{"formula": "Fe", "sg": "P63/mmc", "xc": "r2SCAN", "net spin moment [μB per atom]": 2.8, "observed": "Fe (α, bcc): saturation moment per atom = 2.2 μB (low temperature)"}
{"formula": "Co4RhPd", "sg": "F-43m", "xc": "r2SCAN", "net spin moment [μB per atom]": 1.5}